{"compound": "Sr2PdO3", "space_group": "Immm", "system": "electrons", "method": "HSE06 + spin-orbit coupling", "highest power factor over relaxation time (300 K) [×10¹⁰ W/(m K² s)]": 27, "highest power factor over relaxation time (600 K) [×10¹⁰ W/(m K² s)]": 54, "highest power factor over relaxation time (900 K) [×10¹⁰ W/(m K² s)]": 78}
{"compound": "natisite-type Li2O5SiTi", "system": "free holes", "method": "HSE06 + spin-orbit coupling", "highest power factor over relaxation time (300 K) [×10¹⁰ W/(m K² s)]": 5.5, "highest power factor over relaxation time (600 K) [×10¹⁰ W/(m K² s)]": 16, "highest power factor over relaxation time (900 K) [×10¹⁰ W/(m K² s)]": 30}
{"compound": "F11NaZnZr2", "space_group": "C2/m", "system": "free holes", "method": "HSE06 + spin-orbit coupling", "highest power factor over relaxation time (300 K) [×10¹⁰ W/(m K² s)]": 16, "highest power factor over relaxation time (600 K) [×10¹⁰ W/(m K² s)]": 19, "highest power factor over relaxation time (900 K) [×10¹⁰ W/(m K² s)]": 20}
{"compound": "orthorhombic Te2W", "system": "free holes", "method": "r2SCAN + spin-orbit coupling", "remark": "The undoped crystal's own electrons and holes change the coefficient by 10 μV/K or more up to 10²⁰ per cm³ at 300 K, up to 10²¹ at 600 K and up to 10²¹ at 900 K, and the second set's often at heavier doping and lower temperature too. Those values, of which some even have their sign reversed, hang on the overlap, and on giving electrons and holes the same relaxation time. r2SCAN can close a real gap. HSE06 gives these bands no gap", "highest power factor over relaxation time (300 K) [×10¹⁰ W/(m K² s)]": 11, "highest power factor over relaxation time (600 K) [×10¹⁰ W/(m K² s)]": 22, "highest power factor over relaxation time (900 K) [×10¹⁰ W/(m K² s)]": 22}
{"compound": "AsBiSr3", "space_group": "Pmmn", "system": "negative charge carriers (e⁻)", "method": "r2SCAN + spin-orbit coupling", "remark": "The undoped crystal's own electrons and holes change the coefficient by 10 μV/K or more up to 10¹⁸ per cm³ at 900 K, and the second set's often at heavier doping and lower temperature too. Those values hang on the gap, and on giving electrons and holes the same relaxation time. r2SCAN usually makes a gap too narrow. HSE06 gives these bands a gap of 0.89 eV", "highest power factor over relaxation time (with a coefficient of at least 100 microvolt per K, 300 K) [×10¹⁰ W/(m K² s)]": 15}
{"compound": "ordered Mg0.4Cd0.6Se", "space_group": "I-4m2", "system": "negative charge carriers (e⁻)", "method": "r2SCAN + spin-orbit coupling", "highest power factor over relaxation time (300 K) [×10¹⁰ W/(m K² s)]": 1.6, "highest power factor over relaxation time (600 K) [×10¹⁰ W/(m K² s)]": 4.3, "highest power factor over relaxation time (900 K) [×10¹⁰ W/(m K² s)]": 7.6}
{"compound": "Ba3Bi2O9Te", "space_group": "P-3c1", "system": "free holes", "method": "r2SCAN + spin-orbit coupling", "highest power factor over relaxation time (300 K) [×10¹⁰ W/(m K² s)]": 16, "highest power factor over relaxation time (600 K) [×10¹⁰ W/(m K² s)]": 22, "highest power factor over relaxation time (900 K) [×10¹⁰ W/(m K² s)]": 25}
{"compound": "rhombohedral S2W", "system": "free holes", "method": "HSE06 + spin-orbit coupling", "highest power factor over relaxation time (300 K) [×10¹⁰ W/(m K² s)]": 5.2, "highest power factor over relaxation time (600 K) [×10¹⁰ W/(m K² s)]": 16, "highest power factor over relaxation time (900 K) [×10¹⁰ W/(m K² s)]": 29}
{"compound": "C2K2Pd", "space_group": "P-3m1", "system": "free holes", "method": "HSE06 + spin-orbit coupling", "highest power factor over relaxation time (300 K) [×10¹⁰ W/(m K² s)]": 57, "highest power factor over relaxation time (600 K) [×10¹⁰ W/(m K² s)]": 110, "highest power factor over relaxation time (900 K) [×10¹⁰ W/(m K² s)]": 140}
{"compound": "Mg2O4Si", "space_group": "Cmc2_1", "system": "free holes", "method": "r2SCAN + spin-orbit coupling", "highest power factor over relaxation time (300 K) [×10¹⁰ W/(m K² s)]": 25, "highest power factor over relaxation time (600 K) [×10¹⁰ W/(m K² s)]": 37, "highest power factor over relaxation time (900 K) [×10¹⁰ W/(m K² s)]": 43}
{"compound": "InTa(PO4)2", "space_group": "C2/m", "system": "electrons", "method": "HSE06 + spin-orbit coupling", "highest power factor over relaxation time (300 K) [×10¹⁰ W/(m K² s)]": 11, "highest power factor over relaxation time (600 K) [×10¹⁰ W/(m K² s)]": 21, "highest power factor over relaxation time (900 K) [×10¹⁰ W/(m K² s)]": 25}
{"compound": "C10H14B2CdCl4N2O4", "space_group": "P-1", "system": "electrons", "method": "HSE06 + spin-orbit coupling", "highest power factor over relaxation time (300 K) [×10¹⁰ W/(m K² s)]": 3.2, "highest power factor over relaxation time (600 K) [×10¹⁰ W/(m K² s)]": 3.9, "highest power factor over relaxation time (900 K) [×10¹⁰ W/(m K² s)]": 3.4}
{"compound": "B6GaO12PZn3", "space_group": "R3m", "system": "negative charge carriers (e⁻)", "method": "HSE06 + spin-orbit coupling", "highest power factor over relaxation time (300 K) [×10¹⁰ W/(m K² s)]": 3.1, "highest power factor over relaxation time (600 K) [×10¹⁰ W/(m K² s)]": 8.3, "highest power factor over relaxation time (900 K) [×10¹⁰ W/(m K² s)]": 16}
{"compound": "La3NOS2", "space_group": "C2/m", "system": "free holes", "method": "r2SCAN + spin-orbit coupling", "highest power factor over relaxation time (300 K) [×10¹⁰ W/(m K² s)]": 13, "highest power factor over relaxation time (600 K) [×10¹⁰ W/(m K² s)]": 18, "highest power factor over relaxation time (900 K) [×10¹⁰ W/(m K² s)]": 18}
{"compound": "BiCs2F6Rb", "space_group": "Fm-3m", "system": "free holes", "method": "r2SCAN + spin-orbit coupling", "highest power factor over relaxation time (300 K) [×10¹⁰ W/(m K² s)]": 15, "highest power factor over relaxation time (600 K) [×10¹⁰ W/(m K² s)]": 17, "highest power factor over relaxation time (900 K) [×10¹⁰ W/(m K² s)]": 14}
{"compound": "laurionite-type HIOSr", "system": "negative charge carriers (e⁻)", "method": "r2SCAN + spin-orbit coupling", "highest power factor over relaxation time (with a coefficient of at least 100 microvolt per K, 300 K) [×10¹⁰ W/(m K² s)]": 2.3, "highest power factor over relaxation time (with a coefficient of at least 100 microvolt per K, 600 K) [×10¹⁰ W/(m K² s)]": 6.4, "highest power factor over relaxation time (with a coefficient of at least 100 microvolt per K, 900 K) [×10¹⁰ W/(m K² s)]": 28}